Simulation summary

V₂RhGe (space group P2₁/m); r²SCAN; magnetic ordering (Curie) temperature 526 K; magnetic transition temperature from mean-field theory (MFT) 858 K; T_CW -850 K; magnon energy bandwidth 438 meV
CrSeS (space group P21/m); r²SCAN; magnetic ordering (Curie) temperature 526 K; magnetic transition temperature from mean-field theory (MFT) 667 K; T_CW 667 K; magnon energy bandwidth 198 meV
LaFe2GeSi (space group I4mm); r²SCAN; magnetic ordering (Curie) temperature 693 K; magnetic transition temperature from mean-field theory (MFT) 1160 K; T_CW 1160 K; magnon energy bandwidth 494 meV
Mn₂InCr₃Se₈ (space group R3̄m); r²SCAN; magnetic ordering (Curie) temperature 91 K; magnetic transition temperature from mean-field theory (MFT) 196 K; T_CW 121 K; magnon energy bandwidth 66 meV
Ag₃MoI₂Br₆ (space group C2/m); r²SCAN; magnetic ordering (Curie) temperature 148 K; magnetic transition temperature from mean-field theory (MFT) 199 K; T_CW 199 K; magnon energy bandwidth 161 meV
C15 ZrCo2 (space group Fd-3m); r²SCAN; magnetic ordering (Curie) temperature 479 K; magnetic transition temperature from mean-field theory (MFT) 818 K; T_CW 818 K; magnon energy bandwidth 608 meV
Sc₂Sb (space group I4/mmm); r²SCAN; magnetic ordering (Curie) temperature 274 K; magnetic transition temperature from mean-field theory (MFT) 542 K; T_CW 509 K; magnon energy bandwidth 1020 meV
RbReCl₆ (space group C2/c); r²SCAN; magnetic ordering (Curie) temperature 162 K; magnetic transition temperature from mean-field theory (MFT) 224 K; T_CW 224 K; magnon energy bandwidth 84 meV